First-principles data

Crystal  Symmetry  Functional  Remark  Result
Y$_{2}$VFeO$_{2}$Se$_{4}$  C2/m  PBEsol+SOC  another spin order may be lower  magnetic moment 2.31 μB/formula unit
SrMnO$_{2}$  Pmmn  DFT-r2SCAN  -  total spin moment per formula unit 0.00 μB
Ni$_{21}$Zn$_{2}$B$_{6}$  Fm$\bar{3}$m  DFT-r2SCAN  -  magnetic moment per formula unit 0.00 μB
Mg3MnSn2Br18  P-1  DFT-PBEsol  doubtful: it relaxed to a cell whose proportions differ from the given one's by over 8%; another spin order may be lower  net magnetic moment 3.00 μB per formula unit